First-principles data

stannite-type Cu2ZnSiTe4, biaxially strained by -2.4% in the (100) plane
functional: HISS+SOC
computed lowest direct bandgap: 1.240 eV
ΔE vs. the undeformed cell: 7.796 meV per atom
average in-plane normal stress (+ tensile, − compressive): -2.001 GPa
experimental value: unstrained Cu2ZnSiTe4 (stannite, I-42m): band gap 1.47 eV (300 K, direct)

hcp Os
functional: PBEsol + spin-orbit coupling
Drude plasma frequency in the a direction: 7.6 eV
ħω_p,c: 9.0 eV

Ca2CuBe2P3 in P63/mmc
functional: r²SCAN
CIELAB lightness L*: 68
color coordinate a*: -1
b*: 0.00
C* (CIELAB color): 1

LaBiO3 in P2_1/c
functional: r2SCAN shifted to the HSE06 gap
refractive index in the long-wavelength limit: 2.26
optical permittivity ε_opt: 5.09
real part of the complex refractive index at 589 nm: 2.35
long-wavelength refractive-index anisotropy: 0.143
refractive-index anisotropy at 589 nm: 0.169
Abbe value: 17

X1-Ho2SiO5
functional: r²SCAN
percentage lattice strain Δa/a at 1% volume dilatation: 0.41
Δb/b (%) per 1% ΔV/V: 0.19
% change in c per 1% change in cell volume: 0.34

SnO2 in Ibam
functional: HSE
computed energy band gap: 3.13 eV
experimental value: SnO2 (phase not stated): band gap 3.5 eV (approximate value, undoped n-type)

Mn3Be in Pm-3n
functional: r²SCAN
computed energy band gap: 0.00 eV

Zr2Ni2InBi in I-42d, holes in the valence band
functional: HSE06 + spin-orbit coupling
thermoelectric power at 600 K and a carrier density of 1e+18 cm⁻³: 20 uV/K
thermoelectric power at 600 K and a carrier density of 1e+19 cm⁻³: 457 uV/K
thermoelectric power at 600 K and a carrier density of 1e+20 cm⁻³: 301 uV/K
thermoelectric power at 600 K and a carrier density of 1e+21 cm⁻³: 123 uV/K

Ba2UZrO6 in C2/m
functional: r2SCAN+U
minimum Zr–O interatomic distance: 2.11 Å
minimum U–O interatomic distance: 2.24 Å
minimum Ba–O interatomic distance: 2.73 Å

IrPd2Al4 in Cmmm
functional: r²SCAN
11 component of the elastic stiffness tensor in Voigt notation: 241 GPa
12 component of the elastic stiffness tensor in Voigt notation: 128 GPa
13 component of the elastic stiffness tensor in Voigt notation: 123 GPa
22 component of the elastic stiffness tensor in Voigt notation: 298 GPa
23 component of the elastic stiffness tensor in Voigt notation: 90.7 GPa
33 component of the elastic stiffness tensor in Voigt notation: 257 GPa

ordered MgSnAs1.5P0.5 in C2, missing Sn atom (v_{Sn})
functional: HSE
remark: further charges may be stable
(+/2+) thermodynamic transition level above the valence band edge: 0.29 eV
(+/2+) thermodynamic transition level below the conduction band edge: 1.19 eV
(0/+) thermodynamic transition level above the valence band edge: 0.34 eV
(0/+) thermodynamic transition level below the conduction band edge: 1.14 eV

monoclinic ZrS3(001)/SiC(110) [F-43m] heterostructure
functional: r2SCAN+rVV10 with HSE06 band edges
barrier height for holes going from ZrS3 to SiC: 0.231 eV
barrier height for electrons going from SiC to ZrS3: -0.0263 eV